DFT results

monoclinic HfK2S3 [C2/c] by G0W0 from r2SCAN, before the exciton → calculated G0W0 band gap without excitonic effects 4.10 eV
Li2Ti6O13 [C2/m] by G0W0 from r2SCAN, before the exciton → calculated G0W0 band gap without excitonic effects 4.95 eV